| Crystal | Space group | Functional | Energy spacing of the two uppermost valence bands [eV] |
|---|---|---|---|
| Rb2Ca2US6 | C2/m, #12 | r2SCAN+rVV10 | 0.20 |